## NaSnF2Br in P21/m, #11
DFT-PBEsol results
remark: doubtful
hole effective mass (harmonic mean over directions): 1.219 m_0

## Sm2RuGe2 in C2/m, #12
DFT (r2SCAN) results
5d-projected electron count per Sm site in the occupied bands: 2.1
centroid of the occupied Sm 5d PDOS (E_F = 0): -2.11 eV
4d-projected electron count per Ru site in the occupied bands: 7.4
centroid of the occupied Ru 4d PDOS (E_F = 0): -2.20 eV
4s-projected electron count per Ge site in the occupied bands: 1.3
centroid of the occupied Ge 4s PDOS (E_F = 0): -8.76 eV

## C5H12MnN2O9 in P-1
r2SCAN+U+rVV10 results
electron effective mass: 8.30 m_0

## C7H10N2 in P21/c, #14, Vac_H defect, defect on 4e at 0.4, 0.13, 0.51, at the chemical potentials of the phases the host would decompose to
r2SCAN+rVV10 with HSE06 band edges results
remark: further charges may be stable
formation energy (charge +1, Fermi level at VBM): 1.36 eV
formation energy (charge 0, Fermi level at VBM): 1.33 eV
formation energy (charge -1, Fermi level at VBM): 3.23 eV

## Ba2MnSi2O7Cl in P4bm, #100
r2SCAN+U results
minimum silicon–oxygen bond distance d_min: 1.59 Å
minimum manganese–oxygen bond distance d_min: 1.90 Å
minimum manganese–chlorine bond distance d_min: 2.55 Å
minimum barium–oxygen bond distance d_min: 2.71 Å

## Ca2Ni3CuSb4 in P-4m2
DFT (r2SCAN) results
avg. Bader charge (Ca): 1.43 e
avg. Bader charge (Ni): -0.40 e
avg. Bader charge (Cu): -0.12 e
avg. Bader charge (Sb): -0.38 e

## film of NdMg2(100) on OsP2(101)
r2SCAN+rVV10 results
remark: this method failed a lab check: work of separation
interfacial work of separation: 3.16 J/m²

## SrCd2 (101) in Imma, #74, top layer 2 Cd, then Sr
DFT (r2SCAN) results
outward relaxation of surface Cd atoms relative to the slab center: -0.07 Å